Task: estimate the r2SCAN result for LiZr2N3 [C2/m, monoclinic].
Answer: enthalpy of formation -1.66 eV per atom

Q: What does r2SCAN give for RbBiO3 [R-3, rhombohedral] (no spin)?
A: The enthalpy of formation is -1.26 eV per atom.

Q: What does r²SCAN+U give for KSr2CoO4 [C2/c]?
A: The enthalpy of formation is -2.16 eV per atom.

Q: What does r2SCAN give for Cu5ScS4 [C2/m]?
A: The enthalpy of formation is -0.68 eV per atom.